Simulation summary

| Compound | Functional | Remark | Result |
|---|---|---|---|
| trigonal CaCd2Sb2(10-11) on a TiO2(101) [P42/mnm] substrate, fit 4 | r²SCAN+rVV10 | - | work of separation 0.747 J/m2; shortest interatomic distance across the interface 2.31 Å; interfacial dipole energy -0.571 eV |
| rhenium diboride-type ReB2(10−10)–Pt(111) interface | r²SCAN+rVV10 | - | work of separation 4.65 J/m2; θ_c 0 °; equilibrium interfacial distance d_0 2.05 Å |
| cubic CdS(100) on a trigonal Te(10-10) substrate | r²SCAN+rVV10 | - | work of separation 0.37 J/m2; shortest interatomic distance across the interface 2.87 Å; interfacial dipole energy 0.46 eV |
| Pca21 CoAsS(120) on I-42d CuInS2(101) | r²SCAN+rVV10 | - | work of separation 0.915 J/m2; shortest interatomic distance across the interface 2.25 Å; interfacial dipole energy -0.438 eV |
| N-ended antiperovskite-type Ti3AlN(001)–Cr(110) interface | r²SCAN+rVV10 | - | work of separation 3.10 J/m2; min(W_sep, 2γ_metal) 3.10 J/m2; θ_c 91 °; equilibrium interfacial distance d_0 2.02 Å |
| cubic PrHg(100) on a cubic NiO(100) substrate | r²SCAN+rVV10 | this method failed a lab check: work of separation | work of separation 2.63 J/m2 |
| Pnma Sr2Sn(001) on Pnma Sr2Si(001) | r²SCAN+rVV10 | - | work of separation 1.41 J/m2; shortest interatomic distance across the interface 3.20 Å; interfacial dipole energy 0.300 eV |
| cubic Ag2O(110) on a cubic GaP(110) substrate | r²SCAN+rVV10 | - | work of separation 1.82 J/m2; shortest interatomic distance across the interface 1.87 Å; interfacial dipole energy -0.88 eV |
| Pnma GeS(100) on P42/mnm SnO2(101), fit 2 | r²SCAN+rVV10 | - | work of separation 0.804 J/m2; shortest interatomic distance across the interface 1.90 Å; interfacial dipole energy -0.974 eV |
| tetragonal Ba2OTe(001) on an orthorhombic ScAlO3(100) substrate | r²SCAN+rVV10 | - | work of separation 0.57 J/m2; shortest interatomic distance across the interface 2.85 Å; interfacial dipole energy -0.48 eV |
| hexagonal AgCoO2(10-10) on a tetragonal Mg2NF(001) substrate | r²SCAN+rVV10 | - | work of separation 0.886 J/m2; shortest interatomic distance across the interface 1.96 Å; interfacial dipole energy 0.870 eV |
| tetragonal Ba4Sb2O(001) on a tetragonal In2S3(001) substrate | r²SCAN+rVV10 | - | work of separation 0.78 J/m2; shortest interatomic distance across the interface 2.81 Å; interfacial dipole energy -1.17 eV |
| cubic YPd3(110) on an orthorhombic LaLuO3(100) substrate | r²SCAN+rVV10 | this method failed a lab check: work of separation | work of separation 2.22 J/m2 |
| orthorhombic Sb2Se3(100) on a tetragonal CaGeN2(001) substrate | r²SCAN+rVV10 | - | work of separation 0.754 J/m2; shortest interatomic distance across the interface 1.87 Å; interfacial dipole energy 0.663 eV |
| cubic ScAl3(100) on a tetragonal BaHfN2(001) substrate, fit 2 | r²SCAN+rVV10 | this method failed a lab check: work of separation | work of separation 0.582 J/m2 |
| rhombohedral SrCN2(01-12) on a cubic ScF3(110) substrate | r²SCAN+rVV10 | - | work of separation 1.18 J/m2; shortest interatomic distance across the interface 2.17 Å; interfacial dipole energy -3.48 eV |
| cubic Ca3BiN(110) on a hexagonal CdSe(11-20) substrate | r²SCAN+rVV10 | - | work of separation 0.885 J/m2; shortest interatomic distance across the interface 2.17 Å; interfacial dipole energy -2.23 eV |
| cubic CdTe(110) on a cubic La2Zr2O7(110) substrate | r²SCAN+rVV10 | - | work of separation 0.384 J/m2; shortest interatomic distance across the interface 2.21 Å; interfacial dipole energy 1.14 eV |
| orthorhombic Cu3Sn(021) on a hexagonal Li3As(0001) substrate | r²SCAN+rVV10 | this method failed a lab check: work of separation | work of separation 0.922 J/m2 |
| tetragonal BaHCl(001) on a cubic SrTiO3(100) substrate | r²SCAN+rVV10 | - | work of separation 0.395 J/m2; shortest interatomic distance across the interface 2.64 Å; interfacial dipole energy 0.203 eV |
| Pnma NiGe(001) on Cm AlGa3N4(010) [wurtzite (11-20)] | r²SCAN+rVV10 | this method failed a lab check: work of separation | work of separation 2.01 J/m2 |
| TiSi2(001) (C54 type)–Tl(0001) interface | r²SCAN+rVV10 | - | work of separation 1.22 J/m2; min(W_sep, 2γ_metal) 0.94 J/m2; θ_c 0 °; equilibrium interfacial distance d_0 2.69 Å |
| cubic Nb(110) on a tetragonal PdHg(101) substrate | r²SCAN+rVV10 | - | work of separation 3.49 J/m2; shortest interatomic distance across the interface 2.66 Å; ΔΦ (Nb relative to PdHg) 0.05 eV |
| cubic Mo(110) on a cubic ErAuSn(110) substrate | r²SCAN+rVV10 | this method failed a lab check: work of separation | work of separation 3.18 J/m2 |
| tetragonal Cu2CdGeSe4(001) on a cubic CdS(100) substrate | r²SCAN+rVV10 | - | work of separation 1.05 J/m2; shortest interatomic distance across the interface 2.26 Å; interfacial dipole energy -0.29 eV |
| Fm-3m Al(111) on R-3m KPrS2(0001) | r²SCAN+rVV10 | this method failed a lab check: work of separation | work of separation 0.219 J/m2 |
| cubic Pt(111) on an orthorhombic Ir3Si4(100) substrate, fit 2 | r²SCAN+rVV10 | - | work of separation 4.50 J/m2; shortest interatomic distance across the interface 2.22 Å; ΔΦ (Pt relative to Ir3Si4) 1.27 eV |
| F-43m SiGe(110) on P21/c Pb2O3(100) | r²SCAN+rVV10 | - | work of separation 2.21 J/m2; shortest interatomic distance across the interface 1.60 Å; interfacial dipole energy 0.36 eV |
| Im-3m Nb(100) on I4/mmm Hf3Te2(001) | r²SCAN+rVV10 | - | work of separation 1.53 J/m2; shortest interatomic distance across the interface 2.74 Å; ΔΦ (Nb relative to Hf3Te2) -0.39 eV |
| cubic BaTe(100) on an orthorhombic BaTiO3(100) substrate | r²SCAN+rVV10 | - | work of separation 0.645 J/m2; shortest interatomic distance across the interface 2.66 Å; interfacial dipole energy -0.222 eV |
| cubic YZn(110) on an orthorhombic TiGe2(010) substrate, fit 3 | r²SCAN+rVV10 | - | work of separation 2.17 J/m2; shortest interatomic distance across the interface 2.44 Å; ΔΦ (YZn relative to TiGe2) -0.875 eV |
| tetragonal MnPt(001) on a tetragonal LaCuOSe(102) substrate | r²SCAN+rVV10 | this method failed a lab check: work of separation | work of separation 1.69 J/m2 |